DFT results

| Compound | Symmetry | Theory | Result |
|---|---|---|---|
| La-Zn-Ga compound La3ZnGa2 | P4/mmm, No. 123 | r2SCAN meta-GGA | orbital-resolved DOS at E_F for La 5d (eV⁻¹ per La atom) 0.88; orbital-resolved DOS at E_F for La 4f (eV⁻¹ per La atom) 0.12; orbital-resolved DOS at E_F for Zn 3d (eV⁻¹ per Zn atom) 0.013; orbital-resolved DOS at E_F for Ga 4s (eV⁻¹ per Ga atom) 0.042; orbital-resolved DOS at E_F for Ga 4p (eV⁻¹ per Ga atom) 0.50 |
| La-Ir-Zn compound LaIr2Zn3 | P6/mmm, No. 191 | r2SCAN meta-GGA | avg. Bader charge (La) 1.58 e; avg. Bader charge (Ir) -1.14 e; avg. Bader charge (Zn) 0.23 e |